NiMn₂Te₄ (Fd-3m) | r2SCAN meta-GGA | plasma frequency: 3.01 eV | square root of the mean-square Fermi velocity: 3.62 ×10⁵ m/s | ρ_0 × λ: 23.2 ×10⁻¹⁶ Ω m² | current spin polarization: 56 %
Ca₃Au₂Pb₃ (P-62m) | r2SCAN meta-GGA | plasma frequency: 4.75 eV | square root of the mean-square Fermi velocity: 7.03 ×10⁵ m/s | ρ_0 × λ: 18.0 ×10⁻¹⁶ Ω m² | minimum plasma frequency: 3.72 eV | highest plasma frequency ω_p in any direction: 6.32 eV | ρλ along the most favorable axis: 11.8 ×10⁻¹⁶ Ω m²
CeAuAl (Pnma) | r2SCAN meta-GGA | plasma frequency: 2.54 eV | square root of the mean-square Fermi velocity: 2.36 ×10⁵ m/s | ρ_0 × λ: 20.4 ×10⁻¹⁶ Ω m² | minimum plasma frequency: 2.32 eV | highest plasma frequency ω_p in any direction: 2.86 eV | ρλ along the most favorable axis: 15.9 ×10⁻¹⁶ Ω m²
Ba₂RhIn₂ (C2/m) | r2SCAN meta-GGA | plasma frequency: 2.69 eV | square root of the mean-square Fermi velocity: 3.79 ×10⁵ m/s | ρ_0 × λ: 27.7 ×10⁻¹⁶ Ω m² | minimum plasma frequency: 1.98 eV | highest plasma frequency ω_p in any direction: 3.49 eV | ρλ along the most favorable axis: 16.4 ×10⁻¹⁶ Ω m²
LaMg2Ag (Cmcm) | r2SCAN meta-GGA | plasma frequency: 3.34 eV | square root of the mean-square Fermi velocity: 4.25 ×10⁵ m/s | ρ_0 × λ: 20.1 ×10⁻¹⁶ Ω m² | minimum plasma frequency: 3.07 eV | highest plasma frequency ω_p in any direction: 3.79 eV | ρλ along the most favorable axis: 16.0 ×10⁻¹⁶ Ω m²
YPtAl2 (Cmcm) | r2SCAN meta-GGA | plasma frequency: 4.08 eV | square root of the mean-square Fermi velocity: 6.12 ×10⁵ m/s | ρ_0 × λ: 19.1 ×10⁻¹⁶ Ω m² | minimum plasma frequency: 3.16 eV | highest plasma frequency ω_p in any direction: 5.07 eV | ρλ along the most favorable axis: 12.6 ×10⁻¹⁶ Ω m²
Ca₅Pd₃ (I4/mcm) | r2SCAN meta-GGA | plasma frequency: 2.44 eV | square root of the mean-square Fermi velocity: 3.42 ×10⁵ m/s | ρ_0 × λ: 31.6 ×10⁻¹⁶ Ω m² | minimum plasma frequency: 2.21 eV | highest plasma frequency ω_p in any direction: 2.85 eV | ρλ along the most favorable axis: 24.3 ×10⁻¹⁶ Ω m²
YSc2Cu4Ge2Si2 (Immm) | r2SCAN meta-GGA | plasma frequency: 3.12 eV | square root of the mean-square Fermi velocity: 5.64 ×10⁵ m/s | ρ_0 × λ: 30.3 ×10⁻¹⁶ Ω m² | minimum plasma frequency: 2.40 eV | highest plasma frequency ω_p in any direction: 3.60 eV | ρλ along the most favorable axis: 25.1 ×10⁻¹⁶ Ω m²
Y₂MnC₄ (P-1) | r2SCAN meta-GGA | plasma frequency: 2.03 eV | square root of the mean-square Fermi velocity: 2.86 ×10⁵ m/s | ρ_0 × λ: 36.1 ×10⁻¹⁶ Ω m² | minimum plasma frequency: 1.65 eV | highest plasma frequency ω_p in any direction: 2.45 eV | ρλ along the most favorable axis: 27.0 ×10⁻¹⁶ Ω m²
Au₂ZrAl (Fm-3m) | r2SCAN meta-GGA | plasma frequency: 5.52 eV | square root of the mean-square Fermi velocity: 8.62 ×10⁵ m/s | ρ_0 × λ: 14.0 ×10⁻¹⁶ Ω m²
SrIn₂Ga₂ (I4/mmm) | r2SCAN meta-GGA | plasma frequency: 4.99 eV | square root of the mean-square Fermi velocity: 9.16 ×10⁵ m/s | ρ_0 × λ: 19.5 ×10⁻¹⁶ Ω m² | minimum plasma frequency: 3.51 eV | highest plasma frequency ω_p in any direction: 5.58 eV | ρλ along the most favorable axis: 16.0 ×10⁻¹⁶ Ω m²
TiV5Ru6 (Immm) | r2SCAN meta-GGA | plasma frequency: 4.47 eV | square root of the mean-square Fermi velocity: 3.46 ×10⁵ m/s | ρ_0 × λ: 9.82 ×10⁻¹⁶ Ω m² | minimum plasma frequency: 4.13 eV | highest plasma frequency ω_p in any direction: 4.66 eV | ρλ along the most favorable axis: 8.70 ×10⁻¹⁶ Ω m²
Co₂Ni₃ (Fdd2) | r2SCAN meta-GGA | plasma frequency: 5.48 eV | square root of the mean-square Fermi velocity: 3.45 ×10⁵ m/s | ρ_0 × λ: 9.32 ×10⁻¹⁶ Ω m² | minimum plasma frequency: 5.25 eV | highest plasma frequency ω_p in any direction: 5.75 eV | ρλ along the most favorable axis: 8.00 ×10⁻¹⁶ Ω m²
Co₄PtGa₅ (P4/mmm) | r2SCAN meta-GGA | plasma frequency: 4.26 eV | square root of the mean-square Fermi velocity: 5.14 ×10⁵ m/s | ρ_0 × λ: 14.6 ×10⁻¹⁶ Ω m² | minimum plasma frequency: 2.41 eV | highest plasma frequency ω_p in any direction: 4.94 eV | ρλ along the most favorable axis: 10.7 ×10⁻¹⁶ Ω m²
MnRhIr₆ (P4/mmm) | r2SCAN meta-GGA | plasma frequency: 5.11 eV | square root of the mean-square Fermi velocity: 3.72 ×10⁵ m/s | ρ_0 × λ: 8.02 ×10⁻¹⁶ Ω m² | minimum plasma frequency: 3.73 eV | highest plasma frequency ω_p in any direction: 5.68 eV | ρλ along the most favorable axis: 6.68 ×10⁻¹⁶ Ω m²
Sc₅P₄Se (I4/m) | r2SCAN meta-GGA | plasma frequency: 3.52 eV | square root of the mean-square Fermi velocity: 6.79 ×10⁵ m/s | ρ_0 × λ: 27.4 ×10⁻¹⁶ Ω m² | minimum plasma frequency: 3.42 eV | highest plasma frequency ω_p in any direction: 3.72 eV | ρλ along the most favorable axis: 24.6 ×10⁻¹⁶ Ω m²
Mg4Rh2SnGe (P-6m2) | r2SCAN meta-GGA | plasma frequency: 5.01 eV | square root of the mean-square Fermi velocity: 7.64 ×10⁵ m/s | ρ_0 × λ: 16.3 ×10⁻¹⁶ Ω m² | minimum plasma frequency: 1.96 eV | highest plasma frequency ω_p in any direction: 5.98 eV | ρλ along the most favorable axis: 11.9 ×10⁻¹⁶ Ω m²
La₃Zn₂Sn (P-3m1) | r2SCAN meta-GGA | plasma frequency: 2.56 eV | square root of the mean-square Fermi velocity: 2.81 ×10⁵ m/s | ρ_0 × λ: 24.8 ×10⁻¹⁶ Ω m² | minimum plasma frequency: 2.24 eV | highest plasma frequency ω_p in any direction: 2.71 eV | ρλ along the most favorable axis: 22.1 ×10⁻¹⁶ Ω m²
Zr₅Si₃N (P6₃/mcm) | r2SCAN meta-GGA | plasma frequency: 2.62 eV | square root of the mean-square Fermi velocity: 3.68 ×10⁵ m/s | ρ_0 × λ: 27.4 ×10⁻¹⁶ Ω m² | minimum plasma frequency: 2.24 eV | highest plasma frequency ω_p in any direction: 3.27 eV | ρλ along the most favorable axis: 19.0 ×10⁻¹⁶ Ω m²
TaMn₂FeC (P4/mmm) | r2SCAN meta-GGA | plasma frequency: 3.04 eV | square root of the mean-square Fermi velocity: 3.40 ×10⁵ m/s | ρ_0 × λ: 19.5 ×10⁻¹⁶ Ω m² | minimum plasma frequency: 2.68 eV | highest plasma frequency ω_p in any direction: 3.66 eV | ρλ along the most favorable axis: 14.4 ×10⁻¹⁶ Ω m²
Hf₃Ru₅B₂ (P4/mbm) | r2SCAN meta-GGA | plasma frequency: 3.33 eV | square root of the mean-square Fermi velocity: 3.10 ×10⁵ m/s | ρ_0 × λ: 15.3 ×10⁻¹⁶ Ω m² | minimum plasma frequency: 3.05 eV | highest plasma frequency ω_p in any direction: 3.81 eV | ρλ along the most favorable axis: 11.6 ×10⁻¹⁶ Ω m²
Pt₇Bi (Fm-3m) | r2SCAN meta-GGA | plasma frequency: 3.73 eV | square root of the mean-square Fermi velocity: 2.63 ×10⁵ m/s | ρ_0 × λ: 10.3 ×10⁻¹⁶ Ω m²
YbCoIn₅ (P4/mmm) | r2SCAN meta-GGA | plasma frequency: 2.93 eV | square root of the mean-square Fermi velocity: 4.66 ×10⁵ m/s | ρ_0 × λ: 28.0 ×10⁻¹⁶ Ω m² | minimum plasma frequency: 2.86 eV | highest plasma frequency ω_p in any direction: 2.96 eV | ρλ along the most favorable axis: 28.0 ×10⁻¹⁶ Ω m²
CaY₂Cu₆ (P6/mmm) | r2SCAN meta-GGA | plasma frequency: 4.44 eV | square root of the mean-square Fermi velocity: 4.81 ×10⁵ m/s | ρ_0 × λ: 13.5 ×10⁻¹⁶ Ω m² | minimum plasma frequency: 4.13 eV | highest plasma frequency ω_p in any direction: 4.59 eV | ρλ along the most favorable axis: 13.4 ×10⁻¹⁶ Ω m²